{"compound": "β-barium borate", "method": "G₀W₀@r2SCAN, before the exciton", "one-shot GW bandgap before subtracting the exciton binding energy [eV]": 7.88}
{"compound": "Li₄SeO₅", "space_group": "C2/c", "method": "G₀W₀@r2SCAN, before the exciton", "one-shot GW bandgap before subtracting the exciton binding energy [eV]": 6.47}